Computed values

AgGa3Al4 (space group Imm2) by r2SCAN meta-GGA → optical dielectric constant (real part, 633 nm) -46, imaginary part of the relative permittivity at 633 nm 26
MoPt2Ge3 (space group Pmc21) by r2SCAN meta-GGA → optical dielectric constant (real part, 633 nm) 12, imaginary part of the relative permittivity at 633 nm 21
LaYCo2Sn2C (space group Cm) by r2SCAN meta-GGA → optical dielectric constant (real part, 633 nm) 3.0, imaginary part of the relative permittivity at 633 nm 17
La3Mg7Pd4 (space group C2/m) by r2SCAN meta-GGA → optical dielectric constant (real part, 633 nm) -10, imaginary part of the relative permittivity at 633 nm 14
La4RhZn3 (space group P4/mmm) by r2SCAN meta-GGA → optical dielectric constant (real part, 633 nm) -2.3, imaginary part of the relative permittivity at 633 nm 19
SrAuSb (space group P-6m2) by r2SCAN+rVV10 → optical dielectric constant (real part, 633 nm) 19, imaginary part of the relative permittivity at 633 nm 15
ZrV8W3 (space group P3m1) by r2SCAN meta-GGA → optical dielectric constant (real part, 633 nm) 4.5, imaginary part of the relative permittivity at 633 nm 37
SrCaPd2Zn (space group Imm2) by r2SCAN meta-GGA → optical dielectric constant (real part, 633 nm) -3.5, imaginary part of the relative permittivity at 633 nm 8.6